r2SCAN+rVV10 gives Na4LiBi5 (P4/mmm) a R(450 nm) of 73 %, a R(550 nm) of 72 %, a R(633 nm) of 70 % and a R(650 nm) of 69 %.
r²SCAN gives hcp copper a R(450 nm) of 62 %, a R(550 nm) of 68 %, a R(633 nm) of 69 % and a R(650 nm) of 69 %.
r²SCAN predicts that CaPdPtAl2 (No. 129) has a R(450 nm) of 61 %, a R(550 nm) of 67 %, a R(633 nm) of 71 % and a R(650 nm) of 72 %.
r²SCAN gives LaRhGe2 (No. 71) a R(450 nm) of 44 %, a R(550 nm) of 48 %, a R(633 nm) of 46 % and a R(650 nm) of 46 %.
r²SCAN predicts that HfCrC (No. 189) has a R(450 nm) of 49 %, a R(550 nm) of 53 %, a R(633 nm) of 56 % and a R(650 nm) of 55 %.
r²SCAN predicts that Ta7Ir6B8 (No. 175) has a R(450 nm) of 51 %, a R(550 nm) of 56 %, a R(633 nm) of 61 % and a R(650 nm) of 61 %.
r²SCAN predicts that Ca7Rh2Au2 (No. 44) has a R(450 nm) of 49 %, a R(550 nm) of 56 %, a R(633 nm) of 57 % and a R(650 nm) of 57 %.
r2SCAN+rVV10 predicts that CaHfSb (No. 129) has a R(450 nm) of 38 %, a R(550 nm) of 30 %, a R(633 nm) of 44 % and a R(650 nm) of 46 %.
r²SCAN gives RhIrZnSn (No. 216) a R(450 nm) of 45 %, a R(550 nm) of 49 %, a R(633 nm) of 46 % and a R(650 nm) of 46 %.
r²SCAN gives TmCoGa5 (P4/mmm) a R(450 nm) of 62 %, a R(550 nm) of 53 %, a R(633 nm) of 51 % and a R(650 nm) of 52 %.
r²SCAN gives LaMnGa3 (I-4m2) a R(450 nm) of 54 %, a R(550 nm) of 52 %, a R(633 nm) of 55 % and a R(650 nm) of 55 %.
r²SCAN predicts that VMn2Ru (No. 216) has a R(450 nm) of 56 %, a R(550 nm) of 58 %, a R(633 nm) of 55 % and a R(650 nm) of 54 %.
r²SCAN predicts that CuSc6Se3S2 (C2/m) has a R(450 nm) of 28 %, a R(550 nm) of 33 %, a R(633 nm) of 43 % and a R(650 nm) of 45 %.
r²SCAN gives Mg4Pd3Sn8 (No. 115) a R(450 nm) of 69 %, a R(550 nm) of 71 %, a R(633 nm) of 70 % and a R(650 nm) of 70 %.
r²SCAN gives VNi6Ga (No. 123) a R(450 nm) of 65 %, a R(550 nm) of 70 %, a R(633 nm) of 69 % and a R(650 nm) of 70 %.
r²SCAN predicts that YRh2Al3 (No. 191) has a R(450 nm) of 38 %, a R(550 nm) of 42 %, a R(633 nm) of 51 % and a R(650 nm) of 54 %.